Calculated properties

Within r2SCAN meta-GGA, Al2Au2Zn (Pmmn) is found to have an Au-5d N(E_F) per eV per Au atom of 0.060, a Zn-3d N(E_F) per eV per Zn atom of 0.007 and an Al-3p N(E_F) per eV per Al atom of 0.32.
Within r2SCAN+rVV10, Bi5Sn2Sr4 (P2/m) is found to have a Sr-4d N(E_F) per eV per Sr atom of 0.24, a Sn-5s N(E_F) per eV per Sn atom of 0.054, a Sn-5p N(E_F) per eV per Sn atom of 0.36, a Bi-6s N(E_F) per eV per Bi atom of 0.034 and a Bi-6p N(E_F) per eV per Bi atom of 0.49.
CoGaHf4 (P4/mcc) was studied in r2SCAN meta-GGA, where its Hf-5d N(E_F) per eV per Hf atom equals 1.28, its Co-3d N(E_F) per eV per Co atom equals 0.78, its Ga-4s N(E_F) per eV per Ga atom equals 0.041 and its Ga-4p N(E_F) per eV per Ga atom equals 0.48.
Within r2SCAN+rVV10, Pt5RhSe12 (C2/m) is found to have a Pt-5d N(E_F) per eV per Pt atom of 0.080, a Rh-4d N(E_F) per eV per Rh atom of 0.26 and a Se-4p N(E_F) per eV per Se atom of 0.24.
CaAgAu4 (F-43m) was studied in r2SCAN meta-GGA, where its Ca-3d N(E_F) per eV per Ca atom equals 0.23, its Ag-4d N(E_F) per eV per Ag atom equals 0.017 and its Au-5d N(E_F) per eV per Au atom equals 0.081.
MnFe (P4/mmm) was studied in r2SCAN meta-GGA, where its Mn-3d N(E_F) per eV per Mn atom equals 0.29 and its Fe-3d N(E_F) per eV per Fe atom equals 0.38.
Within r2SCAN meta-GGA, Rh5Y4Zr (P4/mmm) is found to have an Y-4d N(E_F) per eV per Y atom of 0.32, a Zr-4d N(E_F) per eV per Zr atom of 0.58 and a Rh-4d N(E_F) per eV per Rh atom of 0.46.
TiIr2Pt (P4/mmm) was studied in r2SCAN meta-GGA, where its Ti-3d N(E_F) per eV per Ti atom equals 0.17, its Ir-5d N(E_F) per eV per Ir atom equals 0.44 and its Pt-5d N(E_F) per eV per Pt atom equals 0.21.
Within r2SCAN meta-GGA, Au9In2La (R-3m) is found to have a La-5d N(E_F) per eV per La atom of 0.91, a La-4f N(E_F) per eV per La atom of 0.14, an Au-5d N(E_F) per eV per Au atom of 0.11, an In-5s N(E_F) per eV per In atom of 0.15 and an In-5p N(E_F) per eV per In atom of 0.52.
Ca6CuIn5 (Cmmm) was studied in r2SCAN meta-GGA, where its Ca-3d N(E_F) per eV per Ca atom equals 0.40, its Cu-3d N(E_F) per eV per Cu atom equals 0.076, its In-5s N(E_F) per eV per In atom equals 0.050 and its In-5p N(E_F) per eV per In atom equals 0.59.
Within r2SCAN+rVV10, zirconium triiodide (P63/mcm) is found to have a Zr-4d N(E_F) per eV per Zr atom of 1.05 and an I-5p N(E_F) per eV per I atom of 0.090.
CePtCd (P-62m) was studied in r2SCAN meta-GGA, where its Ce-5d N(E_F) per eV per Ce atom equals 1.10, its Ce-4f N(E_F) per eV per Ce atom equals 1.19, its Pt-5d N(E_F) per eV per Pt atom equals 0.15 and its Cd-4d N(E_F) per eV per Cd atom equals 0.010.
Cu2Ge4HfTa (P4mm) was studied in r2SCAN meta-GGA, where its Hf-5d N(E_F) per eV per Hf atom equals 0.31, its Ta-5d N(E_F) per eV per Ta atom equals 0.33, its Cu-3d N(E_F) per eV per Cu atom equals 0.051, its Ge-4s N(E_F) per eV per Ge atom equals 0.012 and its Ge-4p N(E_F) per eV per Ge atom equals 0.12.
CuGa7Sr2 (P-4m2) was studied in r2SCAN meta-GGA, where its Sr-4d N(E_F) per eV per Sr atom equals 0.25, its Cu-3d N(E_F) per eV per Cu atom equals 0.11, its Ga-4s N(E_F) per eV per Ga atom equals 0.034 and its Ga-4p N(E_F) per eV per Ga atom equals 0.24.
S2SiY3 (Immm) was studied in r2SCAN meta-GGA, where its Y-4d N(E_F) per eV per Y atom equals 0.41, its Si-3p N(E_F) per eV per Si atom equals 0.14 and its S-3p N(E_F) per eV per S atom equals 0.054.
Within r2SCAN meta-GGA, AuBa2BiPd6 (R-3) is found to have a Ba-5d N(E_F) per eV per Ba atom of 0.17, a Pd-4d N(E_F) per eV per Pd atom of 0.20, an Au-5d N(E_F) per eV per Au atom of 0.072, a Bi-6s N(E_F) per eV per Bi atom of 0.043 and a Bi-6p N(E_F) per eV per Bi atom of 0.46.